At the r2SCAN+rVV10, for its lowest face level, Ga3Bi (Pbcm) shows a surface energy of 0.24 J/m² and a work function of 4.15 eV.
At the r2SCAN+U, for its lowest face level, CuYO2 (#194) shows a surface energy of 0.87 J/m² and a surface ionisation energy of the face of 4.97 eV.